DFT results

crystal, space group, theory, unit-cell volume (Z = 2) [Å³]
HgTeO4, #13, HSE, 178.8